We ran r²SCAN with HSE06 band edges on an Ag-on-Zn antisite defect (AgZn) in Ag2ZnSnS4 (AZTS) (space group I-42m) (Δμ at the growth limit of lowest defect ΔHf) (remark: further charges may be stable) and found that its formation energy at the VBM for charge state +1 is 1.05 eV and its formation energy at the VBM for charge state -1 is 0.89 eV.

We ran r²SCAN+U on Ca2W3O8 (space group Cm) and found that its mean phonon frequency ⟨ω⟩ for Ca atoms is 232 1/cm, its mean phonon frequency ⟨ω⟩ for W atoms is 200 1/cm and its mean phonon frequency ⟨ω⟩ for O atoms is 470 1/cm.

We ran r²SCAN+rVV10 on YBr3 (yttrium tribromide) (space group R-3) and found that its bulk elastic modulus is 13 GPa.

We ran PBEsol on ordered PbGe0.5Sn0.5 (space group P-4m2) and found that its mass density is 7.233 g/cm³, its average nearest-neighbor distance ⟨dNN⟩ is 2.797 Å, its a is 4.612 Å, its unit-cell edge length c is 6.539 Å and its avg. NN distance at the Pb site (4 neighbors) is 2.828 Å.

When Ba2O6PuU (space group I4/m) is calculated with r²SCAN+U, the average Bader volume per Ba atom is 24.5 Å³, the average Bader volume per U atom is 15.1 Å³, the average Bader volume per Pu atom is 17.7 Å³ and the average Bader volume per O atom is 15.0 Å³.

We ran r2SCAN on MgSnSr (space group P63mc) and found that its elastic constant C11 is 87.2 GPa, its elastic constant C12 is 22.9 GPa, its elastic constant C13 is 22.5 GPa, its elastic constant C33 is 38.7 GPa and its elastic constant C44 is 37.1 GPa.

When CuGe3Pt4Sr2 (space group P-4m2) is calculated with r2SCAN, the plasma frequency is 4.50 eV, the Fermi velocity vF (rms) is 5.60 ×10⁵ m/s, the ρ·λ is 14.0 ×10⁻¹⁶ Ω m², the smallest intraband plasma frequency is 3.33 eV, the maximum plasma frequency is 4.99 eV and the ρ × λ (best axis) is 11.4 ×10⁻¹⁶ Ω m².

We ran r2SCAN on Ca2MgNiSr (space group P4/mmm) and found that its G is 16.9 GPa, its Young's modulus E is 42.1 GPa, its Poisson ratio (ν) is 0.25, its mass density is 2.63 g/cm³, its bulk modulus is 27.7 GPa and its elastic anisotropy index Aᵁ is 0.12.